compound, symmetry, case, functional, ΔE_H₂O* (r2SCAN) [eV], ΔE_NH₃* (r2SCAN) [eV], E_ads(H₂O) − E_ads(NH₃) (r2SCAN) [eV]
La₆PtAg₅, Cmmm, (010)-oriented surface, DFT (r2SCAN), -0.77, -0.76, -0.015